DFT results

* In2GaAlAs4 (indium gallium aluminum arsenide) in I-42m, no. 121: MACE-MPA-0 (machine-learned potential) cell volume 425.2 Å³, number of formula units Z 2